Calculated properties

BaCu2SiSe2Te2 [C2] by PBEsol -> lowest optical-branch frequency at the BZ center (negative for an imaginary mode) 37.09 cm⁻¹
AgScCr₂O₇ [C2] by r2SCAN+U -> per-atom electron population of the occupied Ag(4d) states 9.8, band center ε_4d − EF of occupied Ag states -2.31 eV, per-atom electron population of the occupied Sc(3d) states 1.1, band center ε_3d − EF of occupied Sc states -4.71 eV, per-atom electron population of the occupied Cr(3d) states 3.9, band center ε_3d − EF of occupied Cr states -4.94 eV
Ni₇Sb [Fm3̄m] by PBEsol+DMFT -> largest persistent d-electron local moment in the paramagnet 0.323 μ_B, instantaneous d-shell moment (maximum over sites) 1.044 μ_B, ratio of the quasiparticle effective mass to the band mass 2.007
CoNi2Ir [Pmm2], 193Ir Mössbauer spectrum by r2SCAN -> isomer shift at Ir nuclei with respect to a metallic Ir absorber 0.92 mm/s
W3MoC4 [Amm2] by PET-MAD-S 1.6 (machine-learned potential) -> lowest optical-branch frequency at the BZ center (negative for an imaginary mode) 166.0 cm⁻¹
Ca₂Y₂O₅ [P6₃mc] by r2SCAN+rVV10 -> bulk modulus B0 120 GPa
TaNb₁₄Rh [P4/mmm] by r2SCAN -> ΔHf -0.09 eV/atom
Hf3TaAl2C2 [P3m1] by r2SCAN -> volume per atom 15.9 Å³ per atom
Bi₂NiO₆ [P3̄1m] by r2SCAN+U -> magnetic moment 0.00 Bohr magnetons per atom
RbKPdS₂ [Imm2] by r2SCAN+rVV10 -> hole effective mass along a 0.71 m0, hole eff. mass (b direction) 2.2 m0, effective mass of holes in the c direction 27 m0
Cd2SeTe [P3m1] by PBE0+SOC -> lowest optical-branch frequency at the BZ center (negative for an imaginary mode) 33.07 cm⁻¹
La₃Cu₃Bi₄ [I4̄3d], neutral vacant bismuth site (Va(Bi)), Bi-rich conditions by r2SCAN+rVV10 -> formation energy before geometry optimization 3.45 eV
Ag₅Al₄ [P1̄] by r2SCAN -> Bader volume averaged over Ag sites 19.1 Å3, Bader volume averaged over Al sites 13.1 Å3
Pb(SCN)2 [C2/c] by r2SCAN+rVV10 -> N NQCC (absolute value) 1.90 MHz, highest N NQR frequency 1.55 MHz, zz component of the S electric-field-gradient tensor in its principal axis system 19.8 ×10²¹ V/m², (Vxx − Vyy)/Vzz at the S site 0.27, S NQCC (absolute value) 33.3 MHz, highest S NQR frequency 16.8 MHz
C₂₀H₂₈Ag₂N₄O₁₀S₂ [P1̄] by r2SCAN+rVV10 -> ΔHf -0.27 eV/atom
Fr₄AuBr₃ [Cmmm] by r2SCAN+rVV10 shifted to the HSE06 gap -> refractive index n (λ → ∞) 1.79, optical dielectric constant 3.21, index of refraction at 589 nm 1.85, birefringence Δn at long wavelengths 0.001, Δn at 589 nm 0.003, Abbe value 17
NaLi₂I₂Br [Cmc2₁] by r2SCAN+rVV10 -> average Na Bader charge 0.87 e, average Li Bader charge 0.89 e, average I Bader charge -0.88 e, average Br Bader charge -0.90 e
ZrIrGa₅ [P4/mmm] by PET-OMat-S (machine-learned potential) -> lowest optical-branch frequency at the BZ center (negative for an imaginary mode) 88.15 cm⁻¹
CuFe₂Cl₆ [Cc] by HSE06 -> highest Fe on-site moment magnitude within atom-centered spheres 3.50 μ_B, highest Cu on-site moment magnitude within atom-centered spheres 0.62 μ_B, highest Cl on-site moment magnitude within atom-centered spheres 0.11 μ_B
Bi₂Cu₂O₂TeS [P4mm], electrons in the conduction band by r2SCAN + spin-orbit coupling (remark: The undoped crystal's own electrons and holes change the coefficient by 10 μV/K or more up to 10¹⁹ per cm³ at 300 K, up to 10²⁰ at 600 K and up to 10²⁰ at 900 K, and the second set's often at heavier doping and lower temperature too. Those values, of which some even have their sign reversed, hang on the gap, and on giving electrons and holes the same relaxation time. r2SCAN usually makes a gap too narrow. HSE06 gives these bands a gap of 0.27 eV) -> maximum PF/τ at 300 K with a Seebeck coefficient of at least 100 μV/K in magnitude 4.4 ×10¹⁰ W/(m K² s), maximum PF/τ at 900 K with a Seebeck coefficient of at least 100 μV/K in magnitude 38 ×10¹⁰ W/(m K² s)
RbTlPuF₆ [P3̄1c] by r2SCAN -> splitting between the top valence band and the next same-spin band 0.00 eV, splitting between the highest spin-up and highest spin-down valence states 1.36 eV
LaYCu₂S₄ [P3̄m1] by r2SCAN -> volume per atom 27.5 Å³ per atom
La₂Ir₄CuP₃ [P4̄m2] by r2SCAN -> closest Ir–P contact distance 2.31 Å, closest Ir–Cu contact distance 2.44 Å, closest La–Ir contact distance 3.13 Å
Sc₆S₅ [C2/m] by r2SCAN -> volume per atom 18.7 Å³ per atom
ordered Cd₀.₅Zn₀.₅Se [Cm], vanadium incorporated on the zinc sublattice, 2a site (0.49, 0, 0.48), most favorable growth conditions for the defect by r2SCAN+rVV10 with HSE06 band edges -> ΔHf (EF = E_VBM + Eg/2) 0.80 eV
Co2Pt2NiAl5 [Amm2], +2.4% uniaxial strain along [010] by vdW-DF-cx -> electronic density of states near the Fermi level (within about 0.2 eV) 0.482 states/eV per atom, spin polarisation near the Fermi level 5.23 %
Sc₄Sn₂CN [P3̄m1] by r2SCAN -> 400–700 nm absorption cross section per volume of a sphere in water in the small-particle limit 18 μm²/μm³, 700–1350 nm absorption cross section per volume of a sphere in water in the small-particle limit 5.0 μm²/μm³
Zn₃Fe₃(AsO₄)₄ [P2₁/c] by r2SCAN+U -> closest As–O contact distance 1.66 Å, closest Zn–O contact distance 1.88 Å, closest Fe–O contact distance 2.01 Å
Ca2Ta2O6F [Fd-3m] by r2SCAN -> calculated Eg (with SOC) 0.00 eV
YCu2Sn [P63/mmc] by r2SCAN -> per-atom electron population of the occupied Sn(5p) states 3.3, band center ε_5p − EF of occupied Sn states -2.73 eV
W₁₁Ru [Immm] by r2SCAN -> electronic density of states near the Fermi level (within about 0.4 eV) 0.627 states/eV per atom
LaPtPb₃ [I4mm] by HSE06 -> lowest optical-branch frequency at the BZ center (negative for an imaginary mode) 34.22 cm⁻¹